Simulation summary

r2SCAN+rVV10 with HSE06 band edges predicts that P42/mnm GeO2(110) on Ima2 Ba2In2O5(100) has a band offset VBM(film) − VBM(substrate) of -3.00 eV and a band offset CBM(film) − CBM(substrate) of -1.43 eV.

r2SCAN+rVV10 with HSE06 band edges predicts that P63/mmc SrIn2P2(0001) on Fm-3m ZrO2(111) has a band offset VBM(film) − VBM(substrate) of 3.63 eV and a band offset CBM(film) − CBM(substrate) of -0.366 eV.

r2SCAN+rVV10 with HSE06 band edges gives tetragonal Cu2HgGeS4 (001) on a monoclinic Bi2O3 (10-1) substrate a band offset VBM(film) − VBM(substrate) of 0.864 eV and a band offset CBM(film) − CBM(substrate) of -1.11 eV.

r2SCAN+rVV10 with HSE06 band edges gives tetragonal Ca4As2O (001) on a tetragonal Ca4Sb2O (001) substrate a band offset VBM(film) − VBM(substrate) of -0.742 eV and a band offset CBM(film) − CBM(substrate) of -0.247 eV.

r2SCAN+rVV10 with HSE06 band edges predicts that F-43m GaSb(110) on P63/mmc SrIn2P2(10-12), fit 2 has a band offset VBM(film) − VBM(substrate) of -0.0194 eV and a band offset CBM(film) − CBM(substrate) of -0.407 eV.

r2SCAN+rVV10 with HSE06 band edges gives Ia-3 Lu2O3(100) on I4/mmm Na4OI2(001) a band offset VBM(film) − VBM(substrate) of -1.50 eV and a band offset CBM(film) − CBM(substrate) of 0.492 eV.

r2SCAN+rVV10 with HSE06 band edges gives cubic SrO (100) on a cubic LiCl (100) substrate, fit 2 a band offset VBM(film) − VBM(substrate) of 2.68 eV and a band offset CBM(film) − CBM(substrate) of -0.436 eV.

r2SCAN+rVV10 with HSE06 band edges predicts that tetragonal TeO2 (100) on a tetragonal SrO2 (001) substrate has a band offset VBM(film) − VBM(substrate) of -0.59 eV and a band offset CBM(film) − CBM(substrate) of -1.17 eV.

r2SCAN+rVV10 with HSE06 band edges gives tetragonal CdZnTe2 (001) [zincblende (100)] on a spinel ZnRh2O4 (100) substrate a band offset VBM(film) − VBM(substrate) of 0.676 eV and a band offset CBM(film) − CBM(substrate) of -0.728 eV.

r2SCAN+rVV10 with HSE06 band edges gives hexagonal Li3P (0001) on a cubic CeO2 (111) substrate a band offset VBM(film) − VBM(substrate) of 2.38 eV and a band offset CBM(film) − CBM(substrate) of 0.183 eV.

r2SCAN+rVV10 with HSE06 band edges predicts that rhombohedral IrF3 (01-12) on an α-B6O (01-12) substrate has a band offset VBM(film) − VBM(substrate) of -0.52 eV and a band offset CBM(film) − CBM(substrate) of -0.09 eV.

r2SCAN+rVV10 with HSE06 band edges predicts that trigonal HfSe2 (0001) on a cubic ScPdSb (110) substrate has a band offset VBM(film) − VBM(substrate) of -0.68 eV and a band offset CBM(film) − CBM(substrate) of -0.08 eV.